DFT (r2SCAN) run on ordered Ba1.5Ca0.5LaCu3O7 (Cmm2, No. 35) finished: hull distance = 21 meV atom⁻¹, E_coh per atom = 5.08 eV per atom, DOS at the Fermi level = 0.18 per eV per atom, γ_bare = 5.6 mJ/(mol K²), density ρ = 6.43 g/cm3